Computed values

r2SCAN run on AlGaCu (space group P42/mmc, #131) finished: resistivity times mean free path along worst axis = 10.0 ×10⁻¹⁶ Ω m²
r2SCAN with HSE06 band edges run on NaLi3SiO4 (space group I41/a), N on O's site, site 16f at 0.05 0.42 0.7, in the growth that favours it most finished: formation energy with Fermi level at valence band top (charge +1) = 0.40 eV, formation energy with Fermi level at valence band top (charge 0) = 1.90 eV, formation energy with Fermi level at valence band top (charge -1) = 5.06 eV
r2SCAN run on Al2LaB28 (space group P1, #1) finished: hole mass (at 18° from the normal to the bc plane) = 1.3 m_e, hole mass (at 12° from [01−1]) = 1.7 m_e, hole mass (at 24° from [011]) = 3.7 m_e
r2SCAN+D3(BJ)-ATM run on Ta3C2 (space group R-3m, #166), Sc incorporated on the Ta sublattice (6-fold site), on 1 of 21 sublattice sites finished: density of states within about 0.4 eV of the Fermi level = 0.284 states/eV per atom
vdW-DF3-opt2 run on BaRbCO3F (space group P-6m2, #187) (remark: doubtful: the cell is unstable against strain in DFT) finished: bulk modulus = 42 GPa
HSE06 run on MgGeP2 (space group I-42d, #122), +2.4% [001] uniaxial strain, lateral dimensions fixed finished: computed smallest direct gap = 2.292 eV; vs experimental value: unstrained MgGeP2 (sphalerite, F-43m): band gap 2.0 eV
r2SCAN run on Ru2NiCoLa8 (space group P2/m, #10) finished: nearest neighbours (La–Co) = 2.73 Å, nearest neighbours (La–Ni) = 2.81 Å, nearest neighbours (La–Ru) = 2.81 Å
PBEsol run on ordered In0.5Al0.5P0.25As0.75 (space group P-4m2, #115), (110)-plane biaxial strain: +1% finished: lowest optical phonon at the zone centre (negative if imaginary) = 54.79 cm⁻¹
r2SCAN+rVV10 run on BiSr3S4 (space group I4/mmm, #139) finished: absorption of a small sphere in water (400 to 700 nm) = 15 μm²/μm³, absorption of a small sphere in water (700 to 1350 nm) = 24 μm²/μm³
PBEsol run on Lu3O (space group P63/mcm, #193) finished: energy of formation = -1.42 eV/atom
r2SCAN run on Sn2InCu4Sb (space group Pmm2, #25) finished: energy of formation = 0.09 eV/atom
r2SCAN+D4 run on LaI3 (space group Cmcm, #63), two-dimensional structure, 1-layer finished: cleavage energy = 0.17 J/m2